First-principles data

- Sr3Al2Sn2 [Immm]: HSE06 + SOC intrinsic S_cc(300 K) -12 uV/K, intrinsic S_cc(600 K) -27 uV/K, intrinsic S_cc(900 K) -44 uV/K
- Ti₂TlC MAX phase: r²SCAN + SOC (remark: The undoped crystal's own electrons and holes change the coefficient by 10 μV/K or more up to 10²¹ per cm³ at 300 K, up to 10²¹ at 600 K and up to 10²¹ at 900 K, and the second set's often at heavier doping and lower temperature too. Those values hang on the overlap, and on giving electrons and holes the same relaxation time. r2SCAN can close a real gap. HSE06 gives these bands no gap) intrinsic S at 300 K 10 uV/K, intrinsic S at 600 K 21 uV/K, intrinsic S at 900 K 29 uV/K
- BaAs₃ [No. 12]: r²SCAN + SOC (remark: The undoped crystal's own electrons and holes change the coefficient by 10 μV/K or more up to 10²⁰ per cm³ at 300 K, up to 10²⁰ at 600 K and up to 10²⁰ at 900 K, and the second set's often at heavier doping and lower temperature too. Those values, of which some even have their sign reversed, hang on the overlap, and on giving electrons and holes the same relaxation time. r2SCAN can close a real gap) 300 K undoped thermopower along the axis of third-highest σ -74 uV/K, 600 K undoped thermopower along the axis of third-highest σ -125 uV/K, 900 K undoped thermopower along the axis of third-highest σ -163 uV/K
- CaAg₂O₄ [No. 88]: r²SCAN + SOC (remark: The undoped crystal's own electrons and holes change the coefficient by 10 μV/K or more up to 10¹⁸ per cm³ at 900 K, and the second set's often at heavier doping and lower temperature too. Those values hang on the gap, and on giving electrons and holes the same relaxation time. r2SCAN usually makes a gap too narrow. HSE06 gives these bands a gap of 2.48 eV) intrinsic S at 900 K -452 uV/K
- Ca₂BiF [No. 14]: r²SCAN + SOC (remark: The undoped crystal's own electrons and holes change the coefficient by 10 μV/K or more up to 10¹⁸ per cm³ at 900 K, and the second set's often at heavier doping and lower temperature too. Those values hang on the gap, and on giving electrons and holes the same relaxation time. r2SCAN usually makes a gap too narrow) intrinsic S at 600 K 140 uV/K, intrinsic S at 900 K 121 uV/K
- defect chalcopyrite cadmium indium telluride: HSE06 + SOC thermopower S (undoped, a direction, 900 K) -475 uV/K, intrinsic S_cc(900 K) -301 uV/K
- CaSnSeS [No. 25]: HSE06 + SOC intrinsic S at 300 K 56 uV/K, intrinsic S at 600 K 58 uV/K, intrinsic S at 900 K 49 uV/K
- Sr₂Pb [No. 62]: r²SCAN + SOC (remark: The undoped crystal's own electrons and holes change the coefficient by 10 μV/K or more up to 10¹⁹ per cm³ at 600 K and up to 10²⁰ at 900 K, and the second set's often at heavier doping and lower temperature too. Those values, of which some even have their sign reversed, hang on the gap, and on giving electrons and holes the same relaxation time. r2SCAN usually makes a gap too narrow. HSE06 gives these bands a gap of 0.12 eV) intrinsic S at 600 K -188 uV/K, intrinsic S at 900 K -193 uV/K